[r2SCAN] GaIn3P2As2 (space group No. 35): volume of the unit cell (16 atoms) = 409.3 Å³, volume per atom = 25.58 Å³
[LDA] Co4RuNb (space group No. 216) (remark: doubtful): volume of the conventional unit cell = 273.8 Å³, number of formula units Z = 4
[r2SCAN+U] Sn3Mn2O8 (space group No. 12): unit-cell volume = 338.3 Å³, number of formula units Z = 2
[TM] AgPd2Lu (space group No. 123): volume of the conventional unit cell = 68.06 Å³, number of atoms in the cell = 4
[rVV10] SnMgO2 (space group No. 99): unit cell volume (4 atoms) = 72.44 Å³
[GAM] MoTi3Zr2C6 (space group No. 123): unit cell volume (12 atoms) = 132.7 Å³
[PBE] polar orthorhombic hafnium oxide (space group No. 29): unit cell volume = 133.1 Å³, number of formula units Z = 4
[rev-vdW-DF2] Sn3Nb2S3Se7 (space group No. 156): conventional cell volume = 352.3 Å³, number of atoms in the cell = 15